DFT results

Q: What does r2SCAN meta-GGA give for hexagonal SnRh2Mg4Ge (P-6m2)?
A: The mean Bader basin volume (Mg) is 6.7 Å³, the mean Bader basin volume (Rh) is 34.1 Å³, the mean Bader basin volume (Sn) is 26.7 Å³ and the mean Bader basin volume (Ge) is 24.6 Å³.

Q: What does r2SCAN meta-GGA give for cubic AlMn4CuSe8 (F-43m)?
A: The states at the Fermi level is 0.39 per eV per atom.

Task: estimate the r²SCAN+rVV10 result for monoclinic C14H14O2S (Pc).
Answer: field gradient Vzz (S) -1.80 ×10²¹ V/m², field gradient's asymmetry (S) 0.35, quadrupole coupling size (S) 3.01 MHz and highest NQR line (S) 1.54 MHz

Q: What does r²SCAN+rVV10 give for Ti2InN(0001)/Ba3SnO(110)?
A: The work of separation is 1.07 J/m², the shortest distance across is 3.37 Å and the contact potential is 3.15 eV.

Task: estimate the r²SCAN+rVV10 result for monoclinic ZrTeSe2 (P2_1/m).
Answer: permittivity at 633 nm (ε1) 7.4 and permittivity at 633 nm (ε2) 12

Q: What does r²SCAN+rVV10 give for rhombohedral Cd4MgS5 (R3m) (for T = 300 K)?
A: The lattice thermal conductivity (a) is 9.2 W/(m K), the lattice thermal conductivity (b) is 9.2 W/(m K) and the lattice thermal conductivity (c) is 5.5 W/(m K).

Task: estimate the r2SCAN meta-GGA result for monoclinic Sr2SiF8 (C2/m) (remark: elastically unstable).
Answer: density 3.80 g/cm³

Task: estimate the r2SCAN meta-GGA result for Sr3DyRhO6 (R-3c).
Answer: hole mass (in the ab plane) 4.7 m_e and hole mass (along c) 5.5 m_e